crystal & space group & system & method & remark & defect formation energy with E$_{F}$ halfway between the VBM and CBM [eV] \\
\hline
orthorhombic-II HfO$_{2}$ & - & interstitial H, under the most favorable growth conditions for the defect & r2SCAN with HSE06 band edges & - & 1.45 \\
half-Heusler ZrRhSb & - & Rh vacancy defect, under the most favorable growth conditions for the defect & r2SCAN with HSE06 band edges & - & 1.16 \\
In1 La3 O6 & Cmc2$_{1}$ & N-on-O substitution, 4a site, fractional coordinates 0, 0.47, 0.73, growth limit where the defect forms most readily & r2SCAN with HSE06 band edges & further charges may be stable & 2.65 \\
CuAu-ordered GaAlAs2 & P-4m2 & As vacancy, in the growth that favours it most & r2SCAN with HSE06 band edges & further charges may be stable & 3.09 \\
3R-MoSeS & R3m & interstitial Se, in the growth that favours it most & r2SCAN+rVV10 with HSE06 band edges & - & 3.55 \\
Ba2 O6 Sr1 W1 & C2/m & Dy-on-Sr substitution, under the most favorable growth conditions for the defect & r2SCAN with HSE06 band edges & further charges may be stable & -1.87 \\
cubic antiperovskite Ca3GeO & Pm-3m & Ca vacancy, in the growth that favours it most & r2SCAN with HSE06 band edges & - & 0.16 \\
B10 H4 K4 O19 & C2/c & N-on-O substitution, 8f (0.17, 0.49, 0.03), growth conditions giving the lowest defect formation energy & r2SCAN with HSE06 band edges & - & 3.29 \\